Computed values

With r²SCAN, we obtain for intermetallic La<sub>2</sub>Ru (space group No. 136) an interband ε2 (3 eV) of 16 and an interband ε2 (5 eV) of 5.6.
Calculations on Fe4Au (space group I4/m) with r²SCAN yield an interband ε2 (3 eV) of 14 and an interband ε2 (5 eV) of 5.2.